Q: What does r2SCAN+rVV10 give for cubic NiSi2(111) on cubic NaH(100) (remark: this method failed a lab check: work of separation)?
A: The work of separation is 0.680 J/m².

Q: What does r2SCAN+U shifted to the HSE06 gap give for Ba6Co5O15 in P1, No. 1?
A: The refractive index at long wavelengths is 2.25, the electronic permittivity is 5.07, the refractive index at 589 nm is 2.40, the birefringence at long wavelengths is 0.233, the birefringence at 589 nm is 0.322 and the onset of direct absorption at 1 per μm is 2.76 eV.

Task: estimate the DFT (r2SCAN) result for Be2Gd2GeSi in P-6m2, No. 187.
Answer: electrons per atom (filled shells, Gd 5d) 2.1, band centre from the Fermi level (filled shells, Gd 5d) -2.38 eV, electrons per atom (filled shells, Gd 4f) 7.0, band centre from the Fermi level (filled shells, Gd 4f) -5.22 eV, electrons per atom (filled shells, Ge 4s) 1.1 and band centre from the Fermi level (filled shells, Ge 4s) -9.16 eV

Task: estimate the hybrid DFT (HSE06) result for C3ScZr5 in Cm, No. 8.
Answer: calculated band gap 0.00 eV

Task: estimate the DFT (r2SCAN) result for lithium thiogermanate in Pnma, No. 62.
Answer: elastic constant (C11) 65.4 GPa, elastic constant (C12) 23.4 GPa, elastic constant (C13) 21.0 GPa, elastic constant (C22) 63.0 GPa, elastic constant (C23) 20.4 GPa and elastic constant (C33) 56.8 GPa

Task: estimate the DFT (r2SCAN) result for Sc2Pd8As in P4/mmm.
Answer: reflectance (450 nm) 60 %, reflectance (550 nm) 58 %, reflectance (633 nm) 58 % and reflectance (650 nm) 56 %

Q: What does DFT (r2SCAN) give for GaNaO8Se2 in C2/m, No. 12?
A: The energy above hull is 0.0 meV/atom, the cohesive energy is 3.83 eV/atom and the density is 4.04 g/cm³.

Task: estimate the hybrid DFT (HSE06) result for Bi2O4Si in Ccce, No. 68.
Answer: calculated least direct gap 2.66 eV and calculated band gap with spin-orbit coupling 2.08 eV

Q: What does DFT (r2SCAN) give for AgCa2FeO3Se in P4/nmm, No. 129?
A: The electron mass (in the ab plane) is 8.1 m_e.

Task: estimate the r2SCAN+U result for CuFe2(AsO4)2(OH)2 in P-1.
Answer: quadrupole coupling size (As) 22.5 MHz and highest NQR line (As) 12.2 MHz

Task: estimate the DFT (r2SCAN) result for CoTi8Zn3 in P4/mmm, No. 123.
Answer: net magnetic moment 0.03 μB per atom

Task: estimate the DFT (r2SCAN) result for GaMo2Zn3 in P4_132, No. 213.
Answer: net magnetic moment 0.00 μB per atom